- Rb$_{3}$OsO$_{4}$(OH)$_{2}$ in P2$_{1}$/m: r2SCAN volume of the conventional unit cell (Z = 2) 386.6 Å³
- tetragonal Fe2B in I4/mcm: HSE06 volume of the conventional unit cell 114.5 Å³, number of atoms in the cell 12
- Al$_{4}$N$_{3}$As in Pmm2: r2SCAN volume of the conventional unit cell (8 atoms) 101.1 Å³, volume per atom 12.63 Å³
- La$_{5}$Bi$_{4}$As in Immm: PBEsol volume of the conventional unit cell 675.8 Å³, number of atoms in the cell 20
- V$_{9}$Cu in Cmmm: PET-OMat-S (machine-learned potential) volume of the conventional unit cell (Z = 2) 265.8 Å³, volume per atom 13.29 Å³
- InB$_{3}$N$_{4}$ in P$\bar{4}$3m: PET-OMAD-S (machine-learned potential) volume of the conventional unit cell (Z = 1) 63.95 Å³
- Hf2Ti3VIn2C2 in Fmmm: r2SCAN volume of the conventional unit cell 635.6 Å³, number of formula units Z 4
- Te-I: PBE volume of the conventional unit cell (3 atoms) 104.2 Å³
- KAlP in C2/m: r2SCAN volume of the conventional unit cell (12 atoms) 287.6 Å³
- TiCo$_{5}$Ge$_{4}$ in P4/mmm: PET-OMat-S (machine-learned potential) volume of the conventional unit cell 126.6 Å³, number of atoms in the cell 10
- double perovskite Ba2NiMoO6 in Fm-3m: SevenNet-0 (machine-learned potential) (remark: not the ground state) volume of the conventional unit cell 546.4 Å³, number of atoms in the cell 40
- LuTaSe4 in P2/c: PBEsol volume of the conventional unit cell 283.1 Å³, number of formula units Z 2
- HfTaNbC$_{3}$ in P4mm: PBEsol volume of the conventional unit cell (12 atoms) 136.3 Å³
- Ti$_{6}$BGaSi in P$\bar{6}$: PBEsol volume of the conventional unit cell (Z = 1) 131.4 Å³
- BaCuAg in I$\bar{4}$m2: r2SCAN volume of the conventional unit cell (12 atoms) 327.8 Å³
- CoPd$_{2}$Au$_{6}$Cd$_{9}$ in C2/m: r2SCAN volume of the conventional unit cell (Z = 2) 652.3 Å³